zirconium tin sulfide (Zr4SnS8) (R-3m) / DFT-r2SCAN / unit cell volume (hexagonal axes) 943.0 Å³ / number of formula units Z 3